formula & space group & method & result \\
\hline
Sr$_{2}$SiO$_{4}$ (distrontium silicate) & I4/mmm & r2SCAN+rVV10 & unit cell volume (Z = 2) 166.3 Å³ \\
Ba$_{2}$IBrF$_{2}$ & P4mm & r2SCAN & cell volume V 166.9 Å³; number of formula units Z 1 \\